Simulation summary

According to r²SCAN, TiMo2Cu (F-43m) has a unit-cell volume of 237.1 Å³, a number of formula units Z of 4 and a volume per atom of 14.82 Å³.
According to r²SCAN, Ti4SiN3 (P63/mmc) has a cell volume of 174.2 Å³ and a number of formula units Z of 2.
At the PBEsol level, aluminum diboride (P6/mmm) shows a unit-cell volume (Z = 1) of 25.41 Å³.
At the PET-MAD-S 1.6 (machine-learned potential) level, TlSbF6 (R-3m) shows a volume of the unit cell (hexagonal axes, 24 atoms) of 404.2 Å³ and a volume per atom of 16.84 Å³.
At the HSE06 level, BaAgAuF6 (C2) shows a unit cell volume (18 atoms) of 333.4 Å³ and a volume per atom of 18.52 Å³.
According to r²SCAN, Ca5AuBi3 (P63/mcm) has a conventional cell volume of 540.5 Å³, a number of formula units Z of 2 and a volume per atom of 30.03 Å³.
According to MACE-MPA-0 (machine-learned potential), Ba3P (P63/mcm) has a unit cell volume (Z = 2) of 447.2 Å³.
According to PBEsol, CaFe2TiO6 (R3) has a conventional cell volume (hexagonal axes) of 320.5 Å³ and a number of atoms in the cell of 30.